Simulation summary

Within PBEsol, Al3NiCuIrZr3 (No. 174) is found to have a unit cell volume of 146.7 Å³ and a number of formula units Z of 1.